Simulation summary

[r²SCAN+rVV10 with HSE06 band edges] rhombohedral potassium silver arsenide K3Ag3As2 in No. 166, oxygen incorporated on the arsenic sublattice (OAs), optimal growth conditions for forming the defect: formation energy ΔE_f with the Fermi level at the center of the bandgap = 2.04 eV
[r²SCAN with HSE06 band edges] beta-silicon carbide, germanium incorporated on the silicon sublattice (GeSi), optimal growth conditions for forming the defect: formation energy ΔE_f with the Fermi level at the center of the bandgap = 0.85 eV
[r²SCAN+rVV10 with HSE06 band edges] monoclinic Sr2GaSiP in No. 11, tin incorporated on the gallium sublattice (SnGa), optimal growth conditions for forming the defect (remark: further charges may be stable): formation energy ΔE_f with the Fermi level at the center of the bandgap = 0.80 eV
[r²SCAN+rVV10 with HSE06 band edges] monoclinic Ac3Si2S8I in No. 15, aluminum incorporated on the silicon sublattice (AlSi), optimal growth conditions for forming the defect (remark: further charges may be stable): formation energy ΔE_f with the Fermi level at the center of the bandgap = -0.13 eV
[r²SCAN with HSE06 band edges] BeCN2 in I-4m2, interstitial Li, in equilibrium with the phases into which the crystal would decompose (remark: further charges may be stable): formation energy ΔE_f with the Fermi level at the center of the bandgap = 2.20 eV
[r²SCAN+rVV10 with HSE06 band edges] monoclinic PdGeSeS2 in No. 12, germanium-on-palladium antisite (GePd), optimal growth conditions for forming the defect (remark: further charges may be stable): formation energy ΔE_f with the Fermi level at the center of the bandgap = 0.49 eV
[r²SCAN+rVV10 with HSE06 band edges] gamma-indium monoselenide in No. 160, chlorine incorporated on the selenium sublattice (ClSe), Wyckoff position 3a at (0, 0, 0.28), chemical potentials most favourable to the defect: formation energy ΔE_f with the Fermi level at the center of the bandgap = 0.65 eV
[r²SCAN with HSE06 band edges] gamma-bismuth triborate in No. 14, nitrogen incorporated on the oxygen sublattice (NO), at (0.15, 0.63, 0.62), Wyckoff 4e, for the growth condition that minimizes the defect's E_f: formation energy ΔE_f with the Fermi level at the center of the bandgap = 2.10 eV
[r²SCAN with HSE06 band edges] monoclinic Bi2(SeO3)2(SeO4) in No. 15, nitrogen incorporated on the oxygen sublattice (NO), Wyckoff site 8f, x = 0.21, y = 0.4, z = 0.02, chemical potentials fixed by the decomposition phases: formation energy ΔE_f with the Fermi level at the center of the bandgap = 4.00 eV
[r²SCAN+rVV10 with HSE06 band edges] trigonal sodium magnesium telluride Na14Mg2Te9 in No. 147, sodium self-interstitial (Na_{i}), optimal growth conditions for forming the defect: formation energy ΔE_f with the Fermi level at the center of the bandgap = -0.37 eV
[r²SCAN+rVV10 with HSE06 band edges] tetragonal Cd2SnSiAs4 in No. 82, lithium incorporated on the cadmium sublattice (LiCd), 2c site (0, 0.5, 0.25), most favorable growth conditions for this defect: formation energy ΔE_f with the Fermi level at the center of the bandgap = 0.32 eV
[r²SCAN with HSE06 band edges] chalcopyrite silver gallium selenide, selenium-on-gallium antisite (SeGa), optimal growth conditions for forming the defect: formation energy ΔE_f with the Fermi level at the center of the bandgap = 1.62 eV